Q: What does HSE06 give for BaSe3Si (C2/m, no. 12)?
A: The computed Eg is 2.98 eV.

Q: What does HSE06 give for BiBr6InNa2 (R3, no. 146)?
A: The computed Eg is 2.95 eV.

Q: What does HSE06 give for LaScZn4 (P6/mmm, no. 191)?
A: The computed Eg is 0.00 eV.

Task: estimate the G0W0 with spin-orbit coupling result for rhombohedral AlBiO3.
Answer: computed Eg 3.93 eV

Q: What does HSE06 give for BaMg2O7Si2 (Pnma, no. 62)?
A: The computed Eg is 6.09 eV.

Task: estimate the HSE06 result for Cl2GdO2Sm (P4mm, no. 99) (remark: 4f levels left out).
Answer: computed Eg 6.21 eV

Q: What does SG4 give for AgTa2 (Fmmm, no. 69)?
A: The computed Eg is 0.00 eV.

Q: What does HSE06 give for InSnTe3 (R-3, no. 148)?
A: The computed Eg is 0.67 eV.